Simulation summary

PBEsol+DMFT gives tetragonal Ni1 Pd5 [No. 123] an electronic heat capacity coefficient of 49.542 mJ/(mol K²).
r2SCAN+rVV10 predicts that non-crystalline B$_{0.301}$C$_{0.699}$:H (7 at.% H, density 3.063 g/cm³) (remark: a learned potential made the glass; the glass is under strong stress) has a vibrational entropy S$_{vib}$ at 300 K of 0.506 k_B per atom and a phonon zero-point energy of 172 meV/atom.
r²SCAN gives tetragonal Fe1 Ge3 Pr1 [No. 107] a Cv (T = 50 K) of 42.0 J/(mol K), a Cv (T = 100 K) of 83.5 J/(mol K), a Cv (T = 200 K) of 110.5 J/(mol K), a Cv (T = 298 K) of 118.0 J/(mol K), a Cv (T = 600 K) of 123.0 J/(mol K) and a Cv (T = 1000 K) of 124.0 J/(mol K).
PBEsol+DMFT predicts that tetragonal Ir1 Mo2 [No. 139] (remark: doubtful: differences from other cells or methods may come from unequal k-meshes, smearings or other settings) has an electronic heat capacity coefficient of 4.161 mJ/(mol K²).
PBEsol+DMFT predicts that tetragonal Ca1 Ge1 Pd2 Si1 [No. 129] has an electronic heat capacity coefficient of 5.205 mJ/(mol K²).
r²SCAN gives hexagonal As1 Pt1 Y1 [No. 194] a heat capacity C$_{p}$ at 300 K of 73.8 J/(mol K), a specific heat capacity at 300 K of 0.205 kJ/(kg K) and an electronic part of the specific heat of 0.6 J/(mol K).
a learned potential, harmonic, on a structure that the potential relaxed and DFT didn't predicts that double perovskite Ba2MnWO6 [Fm-3m] (element: Mn) has an ω$_{upper}$/ω$_{lower}$ of the lowest phonon gap (MLIP, 1 if none) of 1.03, a zero-point energy from a machine-learned potential of 56.1 meV/atom, a MLIP vibrational entropy S$_{vib}$ at 298 K of 241 J/(mol K), a Mn-projected average phonon frequency ⟨ω⟩ (ML potential) of 204 1/cm and an rms displacement of Mn along one axis at 298 K from a machine-learned potential of 0.069 angstrom.
r²SCAN predicts that amorphous Zr59Ta34Ni7 (remark: a learned potential made the glass) has a D(E$_{F}$) of 1.1 per eV per atom and a Sommerfeld parameter γ without mass enhancement of 3.0 ×10⁻⁴ k_B/K per atom.